Computed values

formula & space group & case & functional & remark & result \\
\hline
rhombohedral MgNiMn3O8 & R-3m, rhombohedral & T/K = 600 & r2SCAN+U & - & ω at 50% κ$_{ph}$ accumulation 92 1/cm; ω at 90% κ$_{ph}$ accumulation 292 1/cm \\
ordered Sr$_{0.5}$Ca$_{0.5}$CO$_3$ & Pmc2$_1$ & nitrogen at the oxygen position, Wyckoff 4c, x = 0.21, y = 0.49, z = 0.04, in the chemical potential limit that most favors the defect & r2SCAN with HSE06 band edges & further charges may be stable & energy of defect formation with the Fermi level at the gap centre 2.03 eV \\
Fm-3m Pt(100)/Fd-3m ZnAl$_2$O$_4$(100) stack, lattice match 4 & - & - & r2SCAN+rVV10 & - & smallest cross-interface atomic separation 2.08 Å; interfacial dipole energy 1.12 eV \\
YFeIr & Imma & - & r2SCAN & - & Y 4d contribution to N(E$_F$) in states per eV per Y atom 0.34; Fe 3d contribution to N(E$_F$) in states per eV per Fe atom 0.64; Ir 5d contribution to N(E$_F$) in states per eV per Ir atom 0.35 \\
enargite-type Cu$_3$SbS$_4$ & - & gallium at the copper position (site 2 of 2), 1/12 substitution & r2SCAN & doubtful: the average over energy may be far from the value at the Fermi level itself, and can even change the other way & density of states within about 0.4 eV of the Fermi energy 0.318 states/eV per atom \\
Ga$_2$SbSe$_4$ & P4/nnc & antimony vacancy defect & r2SCAN+rVV10 with HSE06 band edges & - & zero-phonon line (ZPL) for hole capture at q = -2 1.44 eV; d$_{FC}$ (hole capture, initial charge state -2) 0.99 eV; average phonon energy ⟨ħω⟩ for hole trapping at a defect of charge -2 9 meV; lower-bound Huang-Rhys factor for capture of a hole by the defect with charge -2 106.5; classical hole capture barrier (q = -2) 0.05 eV \\
AgAu6Ga2 & Amm2 & - & r2SCAN & - & 400–700 nm absorption cross section per volume of a sphere in water in the small-particle limit 18 μm²/μm³; 700–1350 nm absorption cross section per volume of a sphere in water in the small-particle limit 2.7 μm²/μm³ \\
CrMnFeGa & I-4m2 & - & r2SCAN & - & L* 81; CIE 1976 a* coordinate -1; CIELAB b* 10; CIELAB chroma C* 10 \\